LiP₄Rh₆ [P-6m2]
functional: r2SCAN
total spin moment: 0.00 μB/formula unit

AgAsNi₂O₆ [R3]
functional: r2SCAN+U
M_tot per f.u.: 0.00 μB

Ba₁₆O₄₀OsTiW₆ [P1]
functional: r2SCAN
total spin moment per formula unit: 0.00 μB

Rh₂S₆SiZn [Imma]
functional: r2SCAN
magnetic moment: 0.00 μB per formula unit